At the GAM level, MoTiGe₄ (C2/m) shows a conventional cell volume (Z = 2) of 180.1 Å³. At the EDIP (force field) level, 8H-SiC shows a conventional cell volume (Z = 8) of 166.0 Å³ and a volume per atom of 10.38 Å³. At the LDA level, GeBi₂Se₂Te₂ (R3m) shows a conventional cell volume (hexagonal axes) of 592.8 Å³ and a number of formula units Z of 3. At the PBEsol level, Ga3InAs3Sb (Cm) shows a conventional cell volume of 408.4 Å³ and a number of formula units Z of 2. At the r2SCAN level, IrCo₅Ta₂ (P4/mmm) shows a conventional cell volume (Z = 1) of 99.84 Å³. According to r2SCAN, BiPt₂Te (P-6m2) has a conventional cell volume of 89.96 Å³, a number of atoms in the cell of 4 and a volume per atom of 22.49 Å³. According to PBEsol, HgCs₂PBr₆ (P4/mmm) has a conventional cell volume (Z = 1) of 320.3 Å³ and a volume per atom of 32.03 Å³. At the r2SCAN level, FeCa₄N₄ (Ibca) shows a conventional cell volume (72 atoms) of 1053 Å³. According to r2SCAN, Ru₃Sc₃SiAs₂ (P-62m) has a conventional cell volume (Z = 1) of 142.4 Å³. According to r2SCAN, RhCa₂ (Fm-3m) has a conventional cell volume (Z = 4) of 326.9 Å³ and a volume per atom of 27.24 Å³. At the r2SCAN level, Al₂MgO₄ spinel (Fd-3m) shows a conventional cell volume (Z = 8) of 528.6 Å³ and a volume per atom of 9.440 Å³. At the r²SCAN+rVV10 level, AlK₃Se₃ (P2₁/c) shows a conventional cell volume (28 atoms) of 845.0 Å³.